Tl$_{2}$MnCrF$_{6}$ in I4/mmm | r²SCAN+U | electron density of states mass: 0.49 m_e | effective density of conduction states at 300 K: 8.5e+18 per cm³ | distance to the next conduction band of its spin: 0.52 eV | hole mass: 9.4 m_e | hole density of states mass: 15 m_e | effective density of valence states at 300 K: 1.4e+21 per cm³
C$_{5}$H$_{8}$BrCuF$_{2}$NO$_{2}$ in P2$_{1}$/m | r²SCAN+rVV10 | electron density of states mass: 22 m_e | effective density of conduction states at 300 K: 2.7e+21 per cm³ | distance to the next conduction band of its spin: 1.24 eV | hole mass: 40 m_e | hole density of states mass: 22 m_e | effective density of valence states at 300 K: 2.5e+21 per cm³
Pb2TeO5 in C2/c | r2SCAN | electron density of states mass: 0.79 m_e | effective density of conduction states at 300 K: 1.7e+19 per cm³ | distance to the next conduction band: 0.43 eV | hole mass: 1.6 m_e | hole density of states mass: 3.1 m_e | effective density of valence states at 300 K: 1.4e+20 per cm³
Cs$_{2}$CaHg$_{2}$Se$_{4}$ in C2/m | r²SCAN+rVV10 | electron density of states mass: 0.26 m_e | effective density of conduction states at 300 K: 3.4e+18 per cm³ | distance to the next conduction band: 0.34 eV | hole mass: 1.1 m_e | hole density of states mass: 2.4 m_e | effective density of valence states at 300 K: 9.5e+19 per cm³
Ba4Ir6O19 in I23 | HSE06 | electron density of states mass: 8.6 m_e | effective density of conduction states at 300 K: 6.3e+20 per cm³ | hole mass: 7.9 m_e | hole density of states mass: 7.5 m_e | effective density of valence states at 300 K: 5.2e+20 per cm³
TiNbO$_{4}$ in C2/m | r²SCAN+U | electron density of states mass: 2.5 m_e | effective density of conduction states at 300 K: 9.9e+19 per cm³ | distance to the next conduction band of its spin: 0.14 eV | hole mass: 5.9 m_e | hole density of states mass: 7.5 m_e | effective density of valence states at 300 K: 5.1e+20 per cm³
CoF2 in Pbcn | r²SCAN+U | electron density of states mass: 19 m_e | effective density of conduction states at 300 K: 2e+21 per cm³ | distance to the next conduction band of its spin: 0.00 eV | hole mass: 7.0 m_e | hole density of states mass: 9.3 m_e | effective density of valence states at 300 K: 7.1e+20 per cm³
GeH$_{3}$SBr$_{3}$ in Pc | r²SCAN+rVV10 | electron density of states mass: 0.45 m_e | effective density of conduction states at 300 K: 7.5e+18 per cm³ | distance to the next conduction band: 0.11 eV | hole mass: 0.22 m_e | hole density of states mass: 0.21 m_e | effective density of valence states at 300 K: 2.4e+18 per cm³
Ag$_{2}$CuBr$_{3}$ in P3m1 | r²SCAN+rVV10 | electron density of states mass: 0.21 m_e | effective density of conduction states at 300 K: 2.4e+18 per cm³ | distance to the next conduction band: 1.93 eV | hole mass: 1.9 m_e | hole density of states mass: 3.8 m_e | effective density of valence states at 300 K: 1.9e+20 per cm³
SrTa2O6 in P-31m | r2SCAN | electron density of states mass: 4.3 m_e | effective density of conduction states at 300 K: 2.2e+20 per cm³ | distance to the next conduction band: 0.05 eV | hole mass: 2.9 m_e | hole density of states mass: 9.5 m_e | effective density of valence states at 300 K: 7.3e+20 per cm³
RaSrInSbO$_{6}$ in F$\bar{4}$3m | r2SCAN | electron density of states mass: 0.21 m_e | effective density of conduction states at 300 K: 2.4e+18 per cm³ | distance to the next conduction band: 4.18 eV | hole mass: 2.1 m_e | hole density of states mass: 7.1 m_e | effective density of valence states at 300 K: 4.7e+20 per cm³
BaLaReN$_{4}$ in P2$_{1}$/m | r2SCAN | electron density of states mass: 2.2 m_e | effective density of conduction states at 300 K: 8.5e+19 per cm³ | distance to the next conduction band: 0.18 eV | hole mass: 7.4 m_e | hole density of states mass: 12 m_e | effective density of valence states at 300 K: 1.1e+21 per cm³